[RPA on RPBE's orbitals, for r2SCAN's lowest face] tetragonal ZnMgS2 [P-4m2]: RPA surface energy = 0.65 J/m2
[r2SCAN+rVV10] film of PtS2(0001) [P-3m1] on HfO2(101) [P4_2/nmc]: work of separation = 0.704 J/m2, minimum distance across the interface d_min = 2.84 Å, interfacial dipole = -0.552 eV
[DFT (r2SCAN)] monoclinic BeHoKF6 [P2_1/m]: rms displacement u_rms of K along [100] at T = 298 K = 0.128 Å, RMS atomic displacement (K, b axis, 298 K) = 0.133 Å, u_rms,∥c(K, 298 K) = 0.136 Å, rms displacement u_rms of Ho along [100] at T = 298 K = 0.080 Å, RMS atomic displacement (Ho, b axis, 298 K) = 0.071 Å, u_rms,∥c(Ho, 298 K) = 0.076 Å
[DFT (r2SCAN)] SiO2 [Cmc21], H substituting for O (site 2 of 5), 1 in 16: M_tot per cell = 1 μ_B, maximum local spin moment = 0.100 μ_B
[DFT (r2SCAN)] orthorhombic RhSm3 [Pnma]: occupation n_5d per Sm atom = 2.1, occupied Sm 5d band centre relative to EF = -1.53 eV, occupation n_4d per Rh atom = 8.4, occupied Rh 4d band centre relative to EF = -2.65 eV
[r2SCAN+rVV10] monoclinic Li2WO6Te [P2_1/c]: formation energy from the elements = -2.05 eV per atom
[DFT (r2SCAN)] ReBe2 [P63/mmc]: formation energy from the elements = -0.41 eV per atom
[DFT (r2SCAN)] cubic InAgLa2 [Fm-3m]: shear modulus = 15.2 GPa, Young modulus = 41.5 GPa, ν = 0.36, ρ = 6.96 g/cm^3, bulk modulus (K) = 49.6 GPa, elastic anisotropy index Aᵁ = 1.8
[r2SCAN+U] Sr4CaFe5O15 [P4/m]: mean Bader atomic volume of strontium = 15.0 Å3, mean Bader atomic volume of calcium = 11.8 Å3, mean Bader atomic volume of iron = 6.6 Å3, mean Bader atomic volume of oxygen = 11.8 Å3
[DFT (r2SCAN)] YRu2GeSi [I4mm]: absorptive part of the interband relative permittivity at 3 eV = 10, absorptive part of the interband relative permittivity at 5 eV = 8.8
[hybrid DFT (HSE06)] tetragonal Ir8Mo [I4/mmm] (remark: doubtful: it includes the strain energy of another functional's geometry): formation energy from the elements = -0.18 eV per atom
[hybrid DFT (HSE06)] triclinic CuV2O6 (copper metavanadate) [P-1] (remark: without scattering by spins): 300 K lattice thermal conductivity (LTC) along a from the Peierls–Boltzmann equation using HSE06 = 5.70 W/m-K, b-axis lattice thermal conductivity at 300 K (HSE06, phonon BTE) = 4.11 W/m-K, κL,c (300 K, BTE, HSE06) = 3.64 W/m-K, average lattice thermal conductivity without isotope scattering at 300 K from the Boltzmann transport equation using HSE06 = 4.27 W/m-K, largest principal value of the lattice thermal conductivity tensor at 300 K (HSE06, phonon BTE) = 5.99 W/m-K
[r2SCAN with HSE06 band edges] tetragonal Ba2CaWO6 (barium calcium tungstate) [I4/m], point defect N_{O}, 4e Wyckoff site, (x, y, z) = (0, 0, 0.27): (3+/2+) CTL below the CBM = 3.71 eV, (2+/+) CTL above the VBM = 1.63 eV, (2+/+) CTL below the CBM = 2.69 eV, (+/-) CTL above the VBM = 1.85 eV, (+/-) CTL below the CBM = 2.48 eV
[DFT (r2SCAN)] monoclinic Au4Mg7Ba3 [C2/m]: occupation n_5p per Ba atom = 6.0, occupied Ba 5p band centre relative to EF = -13.92 eV, occupation n_5d per Au atom = 9.8, occupied Au 5d band centre relative to EF = -4.85 eV
[r2SCAN+rVV10] interface between Bi(0001) and TiN(110) (rock salt structure): work of separation = 1.11 J/m2, work of adhesion (capped at twice the metal surface energy) = 0.622 J/m2, equilibrium contact angle = 0 degrees, interfacial distance = 2.64 Å
[AMSET without the carriers' screening of phonons (r2SCAN's bands fitted to HSE06's, with spin-orbit coupling)] rhombohedral IrRhTiHfLi2GeSi [R3m], temperature: 900, bands: hse06, carriers: holes, doping: 19: p-type Seebeck coefficient S (10¹⁹ cm⁻³, 900 K, AMSET) = 660 μV/K, AMSET power factor S²σ at optimal hole doping at 900 K = 71.4 μW/(cm K²), AMSET best-axis power factor S²σ at optimal hole doping at 900 K = 76.4 μW/(cm K²), thermoelectric power factor (PF) anisotropy ratio, best/worst axis, with hole doping optimized for the best axis (AMSET, T = 900 K) = 1.1, maximum p-type thermoelectric figure of merit at 900 K (assumed κL) = 2.84
[r2SCAN+rVV10] triclinic C15H14BrNO3 [P-1]: mh* (5° from c*) = 5.5 m_0, hole effective mass at 7 degrees from the crystallographic a direction = 38 m_0
[PBEsol+D3(BJ)-ATM] orthorhombic AlGaBP3 [Imm2], in the GaAlBAs3 lattice: lowest optical-branch frequency at the BZ center (negative for an imaginary mode) = 113.5 1/cm
[DFT (r2SCAN)] tetragonal AlRu3Hf2 [P4/mmm]: absorption cross section per unit volume of a small sphere in water from 400 to 700 nm = 9.3 μm²/μm³, absorption cross section per unit volume of a small sphere in water from 700 to 1350 nm = 6.8 μm²/μm³
[DFT (r2SCAN)] V6GaSn [Pm-3]: Re(ε) at 633 nm = 9.1, imaginary dielectric function ε2(633 nm) = 27
[r2SCAN+rVV10] orthorhombic Rb2Pt3CmS6 [Fmmm]: bandgap calculated with spin–orbit coupling (SOC) = 0.00 eV
[DFT (r2SCAN)] orthorhombic CrAsTe [Pca2_1]: formation energy from the elements = -0.34 eV per atom
[PET-OMat-S (machine-learned potential)] orthorhombic GaCuCaSr [Amm2]: lowest optical-branch frequency at the BZ center (negative for an imaginary mode) = 86.21 1/cm
[r2SCAN+rVV10] orthorhombic MnSbSe2Br [Pnma]: vibrational free energy at 50 K = 22 meV/atom, vibrational free energy at 100 K = 15 meV/atom, vibrational free energy at 200 K = -11 meV/atom, vibrational free energy at 298 K = -48 meV/atom, vibrational free energy at 600 K = -208 meV/atom, vibrational free energy at 1000 K = -479 meV/atom
[r2SCAN+U] triclinic Ti8MgO16 [P1]: effective density of states in the valence band at 300 K = 1.5e+20 per cm³, E(VB) − E(VB−1) in the spin channel of the valence-band maximum = 0.35 eV, separation of the valence-band edges of the two spin channels = 2.78 eV
[DFT-PBEsol] monoclinic Ni5Ta [C2/m]: lowest optical-branch frequency at the BZ center (negative for an imaginary mode) = 147.8 1/cm
[DFT (r2SCAN)] V4Cr3 [Cm]: ρ × λ (worst axis) = 13.4 ×10⁻¹⁶ Ω m²
[HSE06 + spin-orbit coupling] monoclinic MgMo2O7 (magnesium dimolybdate) [P2_1], positive charge carriers (holes) (remark: The holes are so heavy that they may hop rather than move in bands, which the calculation assumes): Seebeck coefficient (1e+18 cm⁻³ doping, 600 K) = 852 μV/K, Seebeck coefficient (1e+19 cm⁻³ doping, 600 K) = 654 μV/K, Seebeck coefficient (1e+20 cm⁻³ doping, 600 K) = 455 μV/K, Seebeck coefficient (1e+21 cm⁻³ doping, 600 K) = 255 μV/K
[r2SCAN+rVV10] monoclinic C15H18ClF2NO [C2]: electron mass 6° off the ab-plane normal = 3.5 m_0, electron effective mass along the b axis = 3.8 m_0, me* (6° from [100]) = 6.5 m_0
[DFT (r2SCAN)] KAc4F13 [I-4]: calculated spin-orbit-corrected direct band-gap energy = 7.63 eV
[DFT (r2SCAN)] hexagonal Zn5Ca [P6/mmm]: average volume per atom = 17.0 A^3/atom
[DFT (r2SCAN)] cubic RuTa15 [Pm-3m]: absorption cross section per unit volume of a small sphere in water from 400 to 700 nm = 15 μm²/μm³, absorption cross section per unit volume of a small sphere in water from 700 to 1350 nm = 5.3 μm²/μm³